K4MgSn2Zn (space group C2/m); r2SCAN; hole effective mass along the b axis: 0.61 m0; hole mass 15° off the ab-plane normal: 0.90 m0; mh* (15° from a): 2.6 m0
BS4SbSn (space group P21); r2SCAN+rVV10; effective mass of holes in the a direction: 0.77 m0; hole effective mass along the b axis: 2.5 m0; out-of-plane hole effective mass (⊥ ab): 7.8 m0
ClInS (space group P21/c); r2SCAN+rVV10; mh* (4° from a): 1.1 m0; hole effective mass along the b axis: 8.8 m0; hole mass 4° off the ab-plane normal: 9.1 m0
AlBi2IS4 (space group C2/m); r2SCAN+rVV10; hole effective mass along the b axis: 0.42 m0; hole effective mass at 13° from the a* axis: 6.0 m0; effective hole mass along a direction tilted 13° from the c axis: 20 m0
calcium gallate (space group Pbcm); r2SCAN; c-axis hole effective mass: 3.5 m0; hole effective mass along the b axis: 11 m0; effective mass of holes in the a direction: 11 m0
CsNaFeBr4 (space group P-1); r2SCAN+U+rVV10; hole mass along an axis tilted 23° from [110]: 4.8 m0; hole mass along an axis tilted 18° from [1−10]: 6.1 m0
SrU2S5 (space group P21/c); r2SCAN; mh* (⊥ bc plane): 3.1 m0; hole effective mass along the b axis: 14 m0; c-axis hole effective mass: 42 m0
Cu2CdGeTeSe3 (space group Cm); r2SCAN+rVV10; hole effective mass along the b axis: 0.37 m0; hole mass 8° off the ab-plane normal: 0.63 m0; mh* (8° from a): 1.6 m0
AgIn5S8 (space group C2); r2SCAN+rVV10; hole mass along an axis tilted 12° from [101]: 0.79 m0; hole mass along an axis tilted 12° from [10−1]: 1.2 m0; hole effective mass along the b axis: 1.8 m0
Li2SnSe3·7H2O (space group P-1); r2SCAN+rVV10; mh* (18° from b*): 1.7 m0; mh* (16° from a): 5.9 m0
I5Na3Rb2 (space group C2/m); r2SCAN+rVV10; effective hole mass along a direction tilted 15° from the c axis: 0.79 m0; hole effective mass at 15° from the a* axis: 3.4 m0; hole effective mass along the b axis: 8.2 m0
NaAuUSe3 (space group Cmcm); r2SCAN+rVV10; effective mass of holes in the a direction: 1.1 m0; c-axis hole effective mass: 2.4 m0